We ran r2SCAN on BaMg2Si2O7 (C2/c) and found that its formation energy is -3.15 eV/atom.
We ran r2SCAN on Cu6AlSn (Pmm2) and found that its permittivity at 633 nm (ε1) is -6.7 and its permittivity at 633 nm (ε2) is 4.0.
We ran r2SCAN+rVV10 and r2SCAN on BaCa2SbAs (P4mm, no. 99) and found that its largest longitudinal e is 0.56 C/m², its largest longitudinal d is 40.5 pC/N, its largest shear d is 43.1 pC/N, its size of hydrostatic d is 9.5 pC/N, its largest longitudinal g is 361 mV m/N and its largest thickness coupling k2 is 10.6 %.
When MoIrP (Pnma) is calculated with r2SCAN, the resistivity times mean free path along worst axis is 99.6 ×10⁻¹⁶ Ω m².